{"formula": "platinum indium sulfide (PtInS4)", "sg": "P3, No. 143", "xc": "r2SCAN+rVV10", "net magnetization [μ_B/atom]": 0.00}